Q: What does r2SCAN+rVV10 give for Y6WBi2 (P-62m)?
A: The elastic constant (C11) is 112 GPa, the elastic constant (C12) is 41.2 GPa, the elastic constant (C13) is 40.1 GPa, the elastic constant (C33) is 87.1 GPa and the elastic constant (C44) is 47.7 GPa.